ScTaO4 [Pnc2], Cl on O's site, site 4c at 0.19 0.21 0.29 by r²SCAN with HSE06 band edges (remark: further charges may be stable) → zero-phonon line for hole capture in charge state 0 4.60 eV, d_FC (hole capture, initial charge state 0) 0.83 eV, average phonon energy for hole capture in charge state 0 82 meV, lower bound on the electron–phonon coupling strength (Huang–Rhys S) for hole capture at defect charge 0 10.1, classical activation energy for non-radiative capture of a hole by the defect with charge 0 4.27 eV, vertical emission energy for radiative hole capture by the 0 state 3.77 eV
CaSn(BO3)2 [R-3], Al on Sn's site by r²SCAN with HSE06 band edges (remark: further charges may be stable) → 0–0 transition energy for electron capture starting from charge state 0 4.09 eV, Franck–Condon relaxation energy on electron trapping by the 0 charge state 1.38 eV, avg. phonon energy (e⁻ capture at q = 0) 91 meV, lower limit on the Huang–Rhys factor for electron capture by a center of charge 0 15.2, classical activation energy for non-radiative electron capture by a centre of charge 0 1.33 eV, emission maximum assuming radiative electron capture by a center of charge 0 2.71 eV
clinopyroxene CaZnGe2O6, lithium at the calcium position by r²SCAN with HSE06 band edges (remark: further charges may be stable) → 0–0 transition energy for electron capture starting from charge state 0 3.51 eV, Franck–Condon relaxation energy on electron trapping by the 0 charge state 1.08 eV, avg. phonon energy (e⁻ capture at q = 0) 58 meV, lower limit on the Huang–Rhys factor for electron capture by a center of charge 0 18.4, classical activation energy for non-radiative electron capture by a centre of charge 0 1.38 eV, emission maximum assuming radiative electron capture by a center of charge 0 2.44 eV
zinc-blende Ge0.5Si0.5 [F-43m], cerium at the silicon position by r²SCAN with HSE06 band edges → zero-phonon line for hole capture in charge state 0 0.61 eV, d_FC (hole capture, initial charge state 0) 0.28 eV, average phonon energy for hole capture in charge state 0 19 meV, lower bound on the electron–phonon coupling strength (Huang–Rhys S) for hole capture at defect charge 0 14.8, classical activation energy for non-radiative capture of a hole by the defect with charge 0 0.10 eV, vertical emission energy for radiative hole capture by the 0 state 0.34 eV
Nb2Ir2GaSb [I-42d], Ga vacancy by r²SCAN with HSE06 band edges → 0–0 transition energy for electron capture starting from charge state +2 0.60 eV, Franck–Condon relaxation energy on electron trapping by the +2 charge state 0.08 eV, emission maximum assuming radiative electron capture by a center of charge +2 0.52 eV, emission FWHM at 300 K for electron capture in charge state +2 0.15 eV
brannerite-type MgV2O6, nitrogen at the oxygen position, crystallographic site 4i, (x, y, z) = (0.31, 0, 0.44) by r²SCAN with HSE06 band edges → 0–0 transition energy for electron capture starting from charge state 0 2.24 eV, Franck–Condon relaxation energy on electron trapping by the 0 charge state 0.80 eV, avg. phonon energy (e⁻ capture at q = 0) 71 meV, lower limit on the Huang–Rhys factor for electron capture by a center of charge 0 11.3, classical activation energy for non-radiative electron capture by a centre of charge 0 0.65 eV, emission maximum assuming radiative electron capture by a center of charge 0 1.44 eV
thortveitite (Sc2Si2O7) [C2/m], cobalt at the scandium position by r²SCAN with HSE06 band edges → 0–0 transition energy for electron capture starting from charge state 0 3.76 eV, Franck–Condon relaxation energy on electron trapping by the 0 charge state 0.97 eV, avg. phonon energy (e⁻ capture at q = 0) 83 meV, lower limit on the Huang–Rhys factor for electron capture by a center of charge 0 11.7, classical activation energy for non-radiative electron capture by a centre of charge 0 2.01 eV, emission maximum assuming radiative electron capture by a center of charge 0 2.79 eV
rutile (TiO2), interstitial magnesium atom by HSE06 (remark: further charges may be stable) → zero-phonon line for hole capture in charge state +1 3.23 eV, d_FC (hole capture, initial charge state +1) 0.85 eV, average phonon energy for hole capture in charge state +1 82 meV, lower bound on the electron–phonon coupling strength (Huang–Rhys S) for hole capture at defect charge +1 10.3, classical activation energy for non-radiative capture of a hole by the defect with charge +1 1.67 eV, vertical emission energy for radiative hole capture by the +1 state 2.38 eV
c-Si, interstitial hydrogen atom by r²SCAN with HSE06 band edges (remark: further charges may be stable) → zero-phonon line for hole capture in charge state -1 0.81 eV, d_FC (hole capture, initial charge state -1) 0.43 eV
PrHo3S6 [P21/m], nitrogen at the sulfur position, Wyckoff 2e, x = 0.39, y = 0.25, z = 0.56 by r²SCAN with HSE06 band edges (remark: further charges may be stable) → 0–0 transition energy for electron capture starting from charge state 0 1.58 eV, Franck–Condon relaxation energy on electron trapping by the 0 charge state 0.69 eV, avg. phonon energy (e⁻ capture at q = 0) 26 meV, lower limit on the Huang–Rhys factor for electron capture by a center of charge 0 26.8, classical activation energy for non-radiative electron capture by a centre of charge 0 0.29 eV, emission maximum assuming radiative electron capture by a center of charge 0 0.89 eV
Ba4Sn3O10 [I4/mmm], oxygen self-interstitial by r²SCAN with HSE06 band edges (remark: further charges may be stable) → 0–0 transition energy for electron capture starting from charge state +1 2.15 eV, Franck–Condon relaxation energy on electron trapping by the +1 charge state 0.84 eV, avg. phonon energy (e⁻ capture at q = +1) 90 meV, lower limit on the Huang–Rhys factor for electron capture by a center of charge +1 9.3, classical activation energy for non-radiative electron capture by a centre of charge +1 0.51 eV, emission maximum assuming radiative electron capture by a center of charge +1 1.31 eV
GeS2 [P42/nmc], S on Ge's site by r²SCAN+rVV10 with HSE06 band edges → zero-phonon line for hole capture in charge state -1 1.30 eV, d_FC (hole capture, initial charge state -1) 0.46 eV, average phonon energy for hole capture in charge state -1 23 meV, lower bound on the electron–phonon coupling strength (Huang–Rhys S) for hole capture at defect charge -1 20.0, classical activation energy for non-radiative capture of a hole by the defect with charge -1 0.38 eV, vertical emission energy for radiative hole capture by the -1 state 0.84 eV
ordered BaSe0.25S0.75 [Cmmm], nitrogen at the selenium position by r²SCAN+rVV10 with HSE06 band edges → zero-phonon line for hole capture in charge state -1 1.89 eV, d_FC (hole capture, initial charge state -1) 0.65 eV, average phonon energy for hole capture in charge state -1 17 meV, lower bound on the electron–phonon coupling strength (Huang–Rhys S) for hole capture at defect charge -1 38.4, classical activation energy for non-radiative capture of a hole by the defect with charge -1 0.58 eV, vertical emission energy for radiative hole capture by the -1 state 1.23 eV
alpha-Si3N4 [P31c], beryllium at the silicon position, on the 6c site with fractional coordinates (0.09, 0.83, 0.29) by r²SCAN with HSE06 band edges (remark: further charges may be stable) → 0–0 transition energy for electron capture starting from charge state -1 4.28 eV, Franck–Condon relaxation energy on electron trapping by the -1 charge state 0.65 eV, avg. phonon energy (e⁻ capture at q = -1) 99 meV, lower limit on the Huang–Rhys factor for electron capture by a center of charge -1 6.5, classical activation energy for non-radiative electron capture by a centre of charge -1 5.11 eV, emission maximum assuming radiative electron capture by a center of charge -1 3.64 eV
SiSe2 [P21/c], arsenic at the selenium position, Wyckoff 4e, x = 0.49, y = 0.19, z = 0.73 by r²SCAN+rVV10 with HSE06 band edges → zero-phonon line for hole capture in charge state -1 1.64 eV, d_FC (hole capture, initial charge state -1) 0.27 eV, average phonon energy for hole capture in charge state -1 48 meV, classical activation energy for non-radiative capture of a hole by the defect with charge -1 1.70 eV, vertical emission energy for radiative hole capture by the -1 state 1.37 eV, PL FWHM (300 K, hole capture, initial charge -1) 0.32 eV
Bi3In5S12 [C2/m], sulfur-on-indium antisite defect, position 2a, x/a = 0, y/b = 0, z/c = 0 by r²SCAN with HSE06 band edges → 0–0 transition energy for electron capture starting from charge state 0 1.31 eV, Franck–Condon relaxation energy on electron trapping by the 0 charge state 0.29 eV, avg. phonon energy (e⁻ capture at q = 0) 28 meV, lower limit on the Huang–Rhys factor for electron capture by a center of charge 0 10.5, classical activation energy for non-radiative electron capture by a centre of charge 0 0.88 eV, emission maximum assuming radiative electron capture by a center of charge 0 1.02 eV
Ca2GeO4 [Pnma], Ge on Ca's site, site 4a at 0 0 0 by r²SCAN with HSE06 band edges (remark: further charges may be stable) → zero-phonon line for hole capture in charge state 0 2.76 eV, d_FC (hole capture, initial charge state 0) 1.39 eV, average phonon energy for hole capture in charge state 0 47 meV, lower bound on the electron–phonon coupling strength (Huang–Rhys S) for hole capture at defect charge 0 29.7, classical activation energy for non-radiative capture of a hole by the defect with charge 0 0.33 eV, vertical emission energy for radiative hole capture by the 0 state 1.36 eV
normal spinel MgAl2O4, lithium at the magnesium position by DD-RSH-CAM (remark: further charges may be stable) → 0–0 transition energy for electron capture starting from charge state 0 6.65 eV, Franck–Condon relaxation energy on electron trapping by the 0 charge state 1.85 eV, avg. phonon energy (e⁻ capture at q = 0) 77 meV, lower limit on the Huang–Rhys factor for electron capture by a center of charge 0 24.1, classical activation energy for non-radiative electron capture by a centre of charge 0 3.10 eV, emission maximum assuming radiative electron capture by a center of charge 0 4.79 eV
HfO2 [Pca21], O vacancy, site 4a at 0.13 0.43 0.36 by DD-RSH-CAM → zero-phonon line for hole capture in charge state +1 4.36 eV, d_FC (hole capture, initial charge state +1) 1.12 eV, average phonon energy for hole capture in charge state +1 51 meV, lower bound on the electron–phonon coupling strength (Huang–Rhys S) for hole capture at defect charge +1 21.9, classical activation energy for non-radiative capture of a hole by the defect with charge +1 2.35 eV, vertical emission energy for radiative hole capture by the +1 state 3.24 eV
NaAgZnF4 [Imma], interstitial H by r²SCAN with HSE06 band edges → zero-phonon line for hole capture in charge state 0 2.71 eV, d_FC (hole capture, initial charge state 0) 1.97 eV
BiSc(BO3)2 [R-3], bismuth vacancy by r²SCAN with HSE06 band edges → 0–0 transition energy for electron capture starting from charge state -2 3.82 eV, Franck–Condon relaxation energy on electron trapping by the -2 charge state 1.40 eV, avg. phonon energy (e⁻ capture at q = -2) 86 meV, lower limit on the Huang–Rhys factor for electron capture by a center of charge -2 16.3, classical activation energy for non-radiative electron capture by a centre of charge -2 1.05 eV, emission maximum assuming radiative electron capture by a center of charge -2 2.42 eV
Ti2O(PO4)2 [P-1], neodymium at the titanium position, crystallographic site 2i, (x, y, z) = (0.28, 0.77, 0.15) by r²SCAN with HSE06 band edges (remark: further charges may be stable) → 0–0 transition energy for electron capture starting from charge state 0 3.24 eV, Franck–Condon relaxation energy on electron trapping by the 0 charge state 1.36 eV, avg. phonon energy (e⁻ capture at q = 0) 84 meV, lower limit on the Huang–Rhys factor for electron capture by a center of charge 0 16.2, classical activation energy for non-radiative electron capture by a centre of charge 0 0.65 eV, emission maximum assuming radiative electron capture by a center of charge 0 1.88 eV
Li2PtH6 [Fm-3m], platinum self-interstitial by r²SCAN with HSE06 band edges (remark: further charges may be stable) → 0–0 transition energy for electron capture starting from charge state +2 2.03 eV, Franck–Condon relaxation energy on electron trapping by the +2 charge state 0.67 eV, avg. phonon energy (e⁻ capture at q = +2) 97 meV, classical activation energy for non-radiative electron capture by a centre of charge +2 0.70 eV, emission maximum assuming radiative electron capture by a center of charge +2 1.37 eV, emission FWHM at 300 K for electron capture in charge state +2 0.61 eV
FeGa3 [P42/mnm], iron vacancy by r²SCAN with HSE06 band edges (remark: further charges may be stable) → zero-phonon line for hole capture in charge state -1 0.50 eV, d_FC (hole capture, initial charge state -1) 0.09 eV, vertical emission energy for radiative hole capture by the -1 state 0.41 eV, PL FWHM (300 K, hole capture, initial charge -1) 0.16 eV